First-principles data

Bi2WO6 in C2/m, no. 12; r2SCAN+rVV10; unit-cell volume (Z = 4) 491.8 Å³